DFT results

At the DFT (r2SCAN) level, Sr3Cu2Ga7 in R-3m shows a dNN(Cu–Ga) of 2.52 angstrom, a nearest-neighbour Ga–Ga distance of 2.76 angstrom, a dNN(Sr–Cu) of 3.27 angstrom and a dNN(Sr–Ga) of 3.32 angstrom.

At the DFT (r2SCAN) level, TcAu2Tl5 in P321 (no spin) shows a formation energy of 0.04 eV/atom.

According to hybrid DFT (HSE06), a ZnAl3(010) slab in C2/m (5.6 Å film) has a theoretical VBM–CBM gap of 0.00 eV.

According to DFT (r2SCAN), antiperovskite Ti3AlN has a lightness in the CIE L*a*b* color space of 78, an a* of -6, a color parameter b* of 1 and a CIELAB chroma C* of 6.

At the r2SCAN with HSE06 band edges level, a sulfur-on-oxygen substitution (S_{O}) in Y6SeO12 in R-3 (site 18f at 0.04 0.18 0.89) (remark: further charges may be stable) shows a number of unpaired electrons in the +3 charge state of 1, a number of unpaired electrons in the +2 charge state of 0.00 and a number of unpaired electrons in the 0 charge state of 0.00.

At the optB86b-vdW level, ordered Zr0.5Ti0.25Hf0.25O2 in C222 (remark: doubtful: it includes the strain energy of another functional's geometry) shows a formation energy of -3.56 eV/atom.

At the r2SCAN+rVV10 level, In4As2Se3 in P3m1 shows a theoretical smallest valence-to-conduction band separation at the same k-point of 0.25 eV.

According to DFT (r2SCAN), BaNiGe3 in Cmcm has a lightness in the CIE L*a*b* color space of 78, an a* of -1, a color parameter b* of 3 and a CIELAB chroma C* of 3.

According to DFT (r2SCAN), a CuInSeS(011) slab in I212121 (top layer Cu, then S, from the bulk band edges) has a CBM depth below vacuum of 4.99 eV.

At the DFT (r2SCAN) level, Zr9Mo4Ru in P63/mmc shows an imaginary part of the interband dielectric function at 3 eV of 19 and an imaginary part of the interband dielectric function at 5 eV of 10.

At the DFT-PBEsol level, the (001) surface of Mn3Co2 in C2/c (5.8 Å film) (remark: doubtful) shows a D(E) averaged from about 0.2 eV below to about 0.2 eV above EF of 1.353 states/eV per atom, a spin polarization around the Fermi energy of -12.57 % and a maximum site-projected spin moment of 3.161 μ_B.

According to r2SCAN+rVV10, Eu3GaP3 in Cmce has a single-crystal elastic constant C44 of 32.3 GPa, a single-crystal elastic constant C55 of 27.1 GPa and a single-crystal elastic constant C66 of 27.5 GPa.

According to DFT (r2SCAN), RaSr2In6O12 in P-6 has a convex hull distance ΔE_hull of 19 meV atom⁻¹, a cohesive energy of 4.73 eV/atom, a density ρ of 7.35 g/cm³ and a formation energy with SOC of -2.178 eV/atom.

According to PET-OMat-S (machine-learned potential), GdYP2 in R-3m has a modulus of rigidity (Hill average) of 51.20 GPa, a VRH-averaged elastic modulus E of 126.4 GPa, an elastic tensor component C11 of 143.7 GPa, an elastic tensor component C12 of 40.58 GPa, an elastic tensor component C13 of 53.60 GPa and an elastic tensor component C33 of 130.4 GPa.

At the hybrid DFT (HSE06) level, DyClF2 in Cmcm (remark: 4f levels left out) shows a theoretical smallest valence-to-conduction band separation at the same k-point of 6.77 eV.

According to DFT-PBEsol, TiNb5 in C2/m (remark: without LO-TO splitting) has an ω_max(Γ) of 211 cm-1.

According to DFT (r2SCAN), La3YGa4 in P4/mmm has an imaginary part of the interband dielectric function at 0.5 eV of 21, an imaginary part of the interband dielectric function at 0.75 eV of 37, an imaginary part of the interband dielectric function at 1 eV of 43, an imaginary part of the interband dielectric function at 1.25 eV of 44, an imaginary part of the interband dielectric function at 1.5 eV of 38 and an imaginary part of the interband dielectric function at 2 eV of 25.

According to DFT (r2SCAN), Pb substituting for Tl (site 1 of 2) in Tl6SBr4 in P4/mnc (1 in 24) has a unit-cell parameter a of 8.739 angstrom, a unit cell dimension c of 9.524 angstrom, a mean dopant–nearest-neighbour distance of 2.674 angstrom and a change in cell volume per atom of -0.747 %.

According to DFT-PBEsol, ordered CdS0.75Se0.25 in I4/mmm (-1% uniaxial strain along [100]) has a softest optical mode frequency at q = 0 (negative if unstable) of 47.17 cm-1.

According to DFT (r2SCAN), Cr6CN2 in P-31m has a single-crystal elastic constant C11 of 336 GPa, a single-crystal elastic constant C12 of 70.6 GPa, a single-crystal elastic constant C13 of 99.8 GPa, a single-crystal elastic constant C33 of 325 GPa, a single-crystal elastic constant C44 of 141 GPa and a single-crystal elastic constant C15 of -10.4 GPa.

According to ωB97X, LaFeO3 in Imma has a magnetic moment of 0.00 μB/atom. In the lab, LaFeO3 (orthorhombic perovskite, Pnma) shows a saturation moment per atom of 0.0088 μB (single crystal, in a saturating field, weak ferromagnetic moment of canted antiferromagnet).

According to HSE06 + SOC, conduction electrons in langasite-type Ba3Ga3NbSi2O14 has a largest ratio of power factor to scattering time at 300 K of 10 ×10¹⁰ W/(m K² s), a largest ratio of power factor to scattering time at 600 K of 20 ×10¹⁰ W/(m K² s) and a largest ratio of power factor to scattering time at 900 K of 23 ×10¹⁰ W/(m K² s).

According to hybrid DFT (HSE06), MgScVS4 in Imma has a theoretical smallest valence-to-conduction band separation at the same k-point of 1.93 eV.

At the r2SCAN+rVV10 level, ScSb3Se6 in P21/m shows a formation energy of -0.65 eV/atom.

According to r2SCAN+U+rVV10, Fe(BF4)3 in P63/m has a convex hull distance ΔE_hull of 51 meV atom⁻¹ and a density ρ of 2.96 g/cm³.

At the r2SCAN+rVV10 level, IrWSe5 in P-1 shows a density ρ of 8.60 g/cm³, a decomposition energy (negative if stable) of 54 meV atom⁻¹, a cohesive energy of 4.62 eV/atom and a density of states at the Fermi energy of 0.21 per eV per atom.

At the DFT (r2SCAN) level, a Zr2Ga/AlN(000-1) stack shows a specific interfacial energy of 0.33 J/m2.

At the r2SCAN+rVV10 level, Th3As4 in I-43d shows an energy separation ΔE to the next valence band of 0.00 eV.

At the DFT (r2SCAN) level, MgPtZn in P-6m2 shows an electric field gradient (EFG) Vzz at magnesium nuclei of 0.02 ×10²¹ V/m², an electric field gradient (EFG) Vzz at zinc nuclei of 9.74 ×10²¹ V/m², an EFG asymmetry parameter η at the Zn site of 0.00, a Zn NQCC (absolute value) of 28.7 MHz and a highest NQR transition frequency for Zn of 8.62 MHz.

According to DFT (r2SCAN), V2Mn in Cmcm has a magnetic moment of 0.04 μB/atom.

According to MACE-MPA-0 (machine-learned potential), SrNi2Si2N in I4/mmm (+2% uniaxial strain along [100]) has a softest optical mode frequency at q = 0 (negative if unstable) of 106.0 cm-1.

According to DFT (r2SCAN), Ca2Cu2Zn in Immm has an average Bader volume per Ca atom of 15.3 Å3, an average Bader volume per Cu atom of 23.8 Å3 and an average Bader volume per Zn atom of 25.1 Å3.